Simulation summary

Zr2TiNiSi4 (space group Pm); PBE; minimum first-shell distance around Ni: 2.371 angstrom; maximum distance from Ni to its first-shell neighbors: 2.525 angstrom